Simulation summary

Within r²SCAN+rVV10, amorphous Si oxynitride with 18% N (remark: a learned potential made the glass) is found to have a specific heat capacity in the harmonic approximation at 500 K of 0.967 J/g·K and a specific heat capacity in the harmonic approximation at 600 K of 1.03 J/g·K.

glassy S0.5Se0.35Ge0.15 was studied in r²SCAN+rVV10 (remark: a learned potential made the glass), where its specific heat capacity in the harmonic approximation at 100 K equals 0.266 J/g·K, its specific heat capacity in the harmonic approximation at 150 K equals 0.333 J/g·K, its specific heat capacity in the harmonic approximation at 200 K equals 0.373 J/g·K, its specific heat capacity in the harmonic approximation at 250 K equals 0.398 J/g·K, its specific heat capacity in the harmonic approximation at 300 K equals 0.414 J/g·K and its specific heat capacity in the harmonic approximation at 400 K equals 0.431 J/g·K.

Within r²SCAN+rVV10, amorphous Ge18Sn13Sb6Se63 (remark: a learned potential made the glass) is found to have a specific heat capacity in the harmonic approximation at 100 K of 0.208 J/g·K, a specific heat capacity in the harmonic approximation at 150 K of 0.245 J/g·K, a specific heat capacity in the harmonic approximation at 200 K of 0.263 J/g·K, a specific heat capacity in the harmonic approximation at 250 K of 0.272 J/g·K, a specific heat capacity in the harmonic approximation at 300 K of 0.278 J/g·K and a specific heat capacity in the harmonic approximation at 400 K of 0.284 J/g·K.

Within r²SCAN, melt-quenched amorphous Fe0.54Co0.2P0.17B0.09 (remark: a learned potential made the glass) is found to have a specific heat capacity in the harmonic approximation at 500 K of 0.493 J/g·K and a specific heat capacity in the harmonic approximation at 600 K of 0.500 J/g·K.

Within r²SCAN+rVV10, glassy Ti0.44La0.22Si0.2Hf0.14O1.89 (remark: a learned potential made the glass) is found to have a specific heat capacity in the harmonic approximation at 500 K of 0.556 J/g·K and a specific heat capacity in the harmonic approximation at 600 K of 0.579 J/g·K.

melt-quenched amorphous Fe0.56Ni0.27B0.17 was studied in r²SCAN (remark: a learned potential made the glass), where its specific heat capacity in the harmonic approximation at 100 K equals 0.237 J/g·K, its specific heat capacity in the harmonic approximation at 150 K equals 0.332 J/g·K, its specific heat capacity in the harmonic approximation at 200 K equals 0.388 J/g·K, its specific heat capacity in the harmonic approximation at 250 K equals 0.421 J/g·K, its specific heat capacity in the harmonic approximation at 300 K equals 0.443 J/g·K and its specific heat capacity in the harmonic approximation at 400 K equals 0.468 J/g·K.

Within r²SCAN+rVV10, glassy aluminum yttrium silicon hafnium oxynitride (Y/(Al+Y+Si+Hf) = 0.24, Si/(Al+Y+Si+Hf) = 0.19, Hf/(Al+Y+Si+Hf) = 0.12, N/(N+O) = 0.19) (remark: a learned potential made the glass) is found to have a specific heat capacity in the harmonic approximation at 500 K of 0.630 J/g·K and a specific heat capacity in the harmonic approximation at 600 K of 0.661 J/g·K.

glassy Hf0.54Al0.23Sr0.23O1.66 was studied in r²SCAN+rVV10 (remark: a learned potential made the glass), where its specific heat capacity in the harmonic approximation at 500 K equals 0.395 J/g·K and its specific heat capacity in the harmonic approximation at 600 K equals 0.409 J/g·K.

Within r²SCAN+rVV10, amorphous Si90B10 oxynitride with 68% N (remark: a learned potential made the glass) is found to have a specific heat capacity in the harmonic approximation at 100 K of 0.181 J/g·K, a specific heat capacity in the harmonic approximation at 150 K of 0.333 J/g·K, a specific heat capacity in the harmonic approximation at 200 K of 0.475 J/g·K, a specific heat capacity in the harmonic approximation at 250 K of 0.600 J/g·K, a specific heat capacity in the harmonic approximation at 300 K of 0.706 J/g·K and a specific heat capacity in the harmonic approximation at 400 K of 0.869 J/g·K.

glassy aluminum silicon oxynitride (Si/(Al+Si) = 0.18, N/(N+O) = 0.5) was studied in r²SCAN+rVV10 (remark: a learned potential made the glass), where its specific heat capacity in the harmonic approximation at 500 K equals 0.999 J/g·K and its specific heat capacity in the harmonic approximation at 600 K equals 1.06 J/g·K.

amorphous Hf80Al20 oxynitride with 50% N was studied in r²SCAN+rVV10 (remark: a learned potential made the glass), where its specific heat capacity in the harmonic approximation at 500 K equals 0.323 J/g·K and its specific heat capacity in the harmonic approximation at 600 K equals 0.336 J/g·K.

Within r²SCAN+rVV10, glassy Sn0.63Ga0.32Zn0.05O1.79 (remark: a learned potential made the glass) is found to have a specific heat capacity in the harmonic approximation at 500 K of 0.480 J/g·K and a specific heat capacity in the harmonic approximation at 600 K of 0.496 J/g·K.

Within r²SCAN+rVV10, glassy ZnSnInOx (Zn:Sn:In = 63:22:15) (remark: a learned potential made the glass) is found to have a specific heat capacity in the harmonic approximation at 500 K of 0.496 J/g·K and a specific heat capacity in the harmonic approximation at 600 K of 0.510 J/g·K.

Within r²SCAN+rVV10, glassy Ti0.37Hf0.32Al0.31O1.85 (remark: a learned potential made the glass) is found to have a specific heat capacity in the harmonic approximation at 100 K of 0.159 J/g·K, a specific heat capacity in the harmonic approximation at 150 K of 0.257 J/g·K, a specific heat capacity in the harmonic approximation at 200 K of 0.338 J/g·K, a specific heat capacity in the harmonic approximation at 250 K of 0.402 J/g·K, a specific heat capacity in the harmonic approximation at 300 K of 0.449 J/g·K and a specific heat capacity in the harmonic approximation at 400 K of 0.512 J/g·K.

glassy C7H3 (ρ = 2.675 g/cm³) was studied in r²SCAN+rVV10 (remark: a learned potential made the glass; the glass is under strong stress), where its specific heat capacity in the harmonic approximation at 500 K equals 1.40 J/g·K and its specific heat capacity in the harmonic approximation at 600 K equals 1.64 J/g·K.

glassy Ge0.38Se0.33Ga0.29 was studied in r²SCAN+rVV10 (remark: a learned potential made the glass), where its specific heat capacity in the harmonic approximation at 500 K equals 0.330 J/g·K and its specific heat capacity in the harmonic approximation at 600 K equals 0.333 J/g·K.

Within r²SCAN+rVV10, glassy Te0.36Sb0.27Ge0.22Sn0.15 (remark: a learned potential made the glass) is found to have a specific heat capacity in the harmonic approximation at 100 K of 0.179 J/g·K, a specific heat capacity in the harmonic approximation at 150 K of 0.200 J/g·K, a specific heat capacity in the harmonic approximation at 200 K of 0.209 J/g·K, a specific heat capacity in the harmonic approximation at 250 K of 0.213 J/g·K, a specific heat capacity in the harmonic approximation at 300 K of 0.216 J/g·K and a specific heat capacity in the harmonic approximation at 400 K of 0.218 J/g·K.

glassy Sn0.62Zn0.24Hf0.14O1.76 was studied in r²SCAN+rVV10 (remark: a learned potential made the glass), where its specific heat capacity in the harmonic approximation at 500 K equals 0.433 J/g·K and its specific heat capacity in the harmonic approximation at 600 K equals 0.447 J/g·K.

Within r²SCAN+rVV10, glassy silicon aluminum boron oxynitride (Al/(Si+Al+B) = 0.24, B/(Si+Al+B) = 0.2, N/(N+O) = 0.49) (remark: a learned potential made the glass) is found to have a specific heat capacity in the harmonic approximation at 100 K of 0.216 J/g·K, a specific heat capacity in the harmonic approximation at 150 K of 0.376 J/g·K, a specific heat capacity in the harmonic approximation at 200 K of 0.519 J/g·K, a specific heat capacity in the harmonic approximation at 250 K of 0.644 J/g·K, a specific heat capacity in the harmonic approximation at 300 K of 0.749 J/g·K and a specific heat capacity in the harmonic approximation at 400 K of 0.909 J/g·K.

glassy Ti0.49Ta0.23Ge0.2Nb0.08O2.16 was studied in r²SCAN+rVV10 (remark: a learned potential made the glass), where its specific heat capacity in the harmonic approximation at 500 K equals 0.565 J/g·K and its specific heat capacity in the harmonic approximation at 600 K equals 0.587 J/g·K.

Within r²SCAN, melt-quenched amorphous W0.7Pd0.18Co0.12 (remark: a learned potential made the glass; some cells are partly ordered) is found to have a specific heat capacity in the harmonic approximation at 100 K of 0.113 J/g·K, a specific heat capacity in the harmonic approximation at 150 K of 0.136 J/g·K, a specific heat capacity in the harmonic approximation at 200 K of 0.146 J/g·K, a specific heat capacity in the harmonic approximation at 250 K of 0.151 J/g·K, a specific heat capacity in the harmonic approximation at 300 K of 0.154 J/g·K and a specific heat capacity in the harmonic approximation at 400 K of 0.157 J/g·K.

Within r²SCAN+rVV10, glassy Se0.68Sb0.32 is found to have a specific heat capacity in the harmonic approximation at 500 K of 0.266 J/g·K and a specific heat capacity in the harmonic approximation at 600 K of 0.267 J/g·K.

glassy silicon lanthanum aluminum oxynitride (La/(Si+La+Al) = 0.28, Al/(Si+La+Al) = 0.05, N/(N+O) = 0.19) was studied in r²SCAN+rVV10 (remark: a learned potential made the glass), where its specific heat capacity in the harmonic approximation at 500 K equals 0.642 J/g·K and its specific heat capacity in the harmonic approximation at 600 K equals 0.678 J/g·K.

Within r²SCAN+rVV10, glassy InSnGaOx (In:Sn:Ga = 53:34:13) (remark: a learned potential made the glass) is found to have a specific heat capacity in the harmonic approximation at 500 K of 0.438 J/g·K and a specific heat capacity in the harmonic approximation at 600 K of 0.451 J/g·K.

Within r²SCAN+rVV10, glassy Te0.71Si0.14As0.09S0.06 (remark: a learned potential made the glass) is found to have a specific heat capacity in the harmonic approximation at 100 K of 0.178 J/g·K, a specific heat capacity in the harmonic approximation at 150 K of 0.203 J/g·K, a specific heat capacity in the harmonic approximation at 200 K of 0.216 J/g·K, a specific heat capacity in the harmonic approximation at 250 K of 0.224 J/g·K, a specific heat capacity in the harmonic approximation at 300 K of 0.229 J/g·K and a specific heat capacity in the harmonic approximation at 400 K of 0.234 J/g·K.

Within r²SCAN+rVV10, glassy Ge0.48Se0.32S0.2 (remark: a learned potential made the glass) is found to have a specific heat capacity in the harmonic approximation at 100 K of 0.243 J/g·K, a specific heat capacity in the harmonic approximation at 150 K of 0.298 J/g·K, a specific heat capacity in the harmonic approximation at 200 K of 0.326 J/g·K, a specific heat capacity in the harmonic approximation at 250 K of 0.342 J/g·K, a specific heat capacity in the harmonic approximation at 300 K of 0.351 J/g·K and a specific heat capacity in the harmonic approximation at 400 K of 0.361 J/g·K.

Within r²SCAN, melt-quenched amorphous Fe0.66Si0.2B0.14 (remark: a learned potential made the glass) is found to have a specific heat capacity in the harmonic approximation at 100 K of 0.241 J/g·K, a specific heat capacity in the harmonic approximation at 150 K of 0.350 J/g·K, a specific heat capacity in the harmonic approximation at 200 K of 0.417 J/g·K, a specific heat capacity in the harmonic approximation at 250 K of 0.459 J/g·K, a specific heat capacity in the harmonic approximation at 300 K of 0.486 J/g·K and a specific heat capacity in the harmonic approximation at 400 K of 0.517 J/g·K.

glassy silicon yttrium oxynitride (Y/(Si+Y) = 0.28, N/(N+O) = 0.1) was studied in r²SCAN+rVV10 (remark: a learned potential made the glass), where its specific heat capacity in the harmonic approximation at 100 K equals 0.224 J/g·K, its specific heat capacity in the harmonic approximation at 150 K equals 0.348 J/g·K, its specific heat capacity in the harmonic approximation at 200 K equals 0.450 J/g·K, its specific heat capacity in the harmonic approximation at 250 K equals 0.533 J/g·K, its specific heat capacity in the harmonic approximation at 300 K equals 0.602 J/g·K and its specific heat capacity in the harmonic approximation at 400 K equals 0.702 J/g·K.

Within r²SCAN+rVV10, glassy Si-C-N (36 at.% C and 14 at.% N, balance Si, ρ = 2.302 g/cm³) (remark: a learned potential made the glass) is found to have a specific heat capacity in the harmonic approximation at 500 K of 1.00 J/g·K and a specific heat capacity in the harmonic approximation at 600 K of 1.06 J/g·K.

Within r²SCAN+rVV10, glassy Te0.83Ge0.1S0.07 (remark: a learned potential made the glass) is found to have a specific heat capacity in the harmonic approximation at 500 K of 0.213 J/g·K and a specific heat capacity in the harmonic approximation at 600 K of 0.214 J/g·K.

glassy silicon lanthanum aluminum oxynitride (La/(Si+La+Al) = 0.3, Al/(Si+La+Al) = 0.05, N/(N+O) = 0.19) was studied in r²SCAN+rVV10 (remark: a learned potential made the glass), where its specific heat capacity in the harmonic approximation at 100 K equals 0.197 J/g·K, its specific heat capacity in the harmonic approximation at 150 K equals 0.296 J/g·K, its specific heat capacity in the harmonic approximation at 200 K equals 0.376 J/g·K, its specific heat capacity in the harmonic approximation at 250 K equals 0.442 J/g·K, its specific heat capacity in the harmonic approximation at 300 K equals 0.496 J/g·K and its specific heat capacity in the harmonic approximation at 400 K equals 0.574 J/g·K.

amorphous As27Ge21Si18Se34 was studied in r²SCAN+rVV10 (remark: a learned potential made the glass), where its specific heat capacity in the harmonic approximation at 500 K equals 0.358 J/g·K and its specific heat capacity in the harmonic approximation at 600 K equals 0.362 J/g·K.